ZrPdSi3 in P2/m was studied in DFT-r2SCAN, where its σ_abs/V for a small spherical nanoparticle in water at λ = 400–700 nm equals 12 μm²/μm³ and its σ_abs/V for a small spherical nanoparticle in water at λ = 700–1350 nm equals 4.5 μm²/μm³.
Y2Au8Ga in Immm was studied in DFT-r2SCAN, where its Vzz at the Y nucleus equals -3.02 ×10²¹ V/m², its ηQ(Y) equals 0.91, its Vzz at the Ga nucleus equals 13.6 ×10²¹ V/m², its ηQ(Ga) equals 0.34, its magnitude of the Ga quadrupole coupling constant equals 56.1 MHz and its highest Ga NQR frequency equals 28.6 MHz.
Cu2InGaTe4 in I-42m was studied in r2SCAN and r2SCAN+rVV10, where its wavenumber of the highest-lying longitudinal polar phonon equals 225 cm-1.
Nb4SnGeB2 in P-6m2 was studied in DFT-r2SCAN, where its modulus of elasticity in shear equals 77.1 GPa, its elastic modulus equals 202 GPa, its Poisson's ratio (μ) equals 0.31, its mass per unit volume equals 7.74 g/cc, its incompressibility K equals 174 GPa and its universal anisotropy index A^U equals 1.6.
Within r2SCAN+rVV10, Fm-3m CaS(100) on I4/mmm Th2N2Te(101), fit 2 is found to have a work per unit area to separate the interface into two free surfaces of 0.800 J/m2, a shortest nearest-neighbor distance across the interface of 2.47 Å and an interface dipole barrier of 0.873 eV.
CaPd2Al in R-3m was studied in DFT-r2SCAN, where its unscreened intraband plasma energy equals 6.73 eV, its lowest unscreened intraband plasma energy over electric-field directions equals 5.02 eV, its lowest-energy plasmon equals 6.88 eV, its −Re(ε)/Im(ε) at a wavelength of 633 nm equals 1.4 and its opaque-surface solar absorptance α_sol equals 30 %.
ScAg2Ga in F-43m was studied in DFT-r2SCAN, where its scandium 3d density of states at the Fermi energy per eV per scandium atom equals 0.90, its silver 4d density of states at the Fermi energy per eV per silver atom equals 0.078, its gallium 4s density of states at the Fermi energy per eV per gallium atom equals 0.020 and its gallium 4p density of states at the Fermi energy per eV per gallium atom equals 0.44.
YMnCoGe2 in I-4m2 was studied in PBEsol+DMFT, where its maximum dynamically screened moment of a d shell in the paramagnetic state equals 2.328 Bohr magnetons and its maximum equal-time d-shell moment equals 2.816 Bohr magnetons.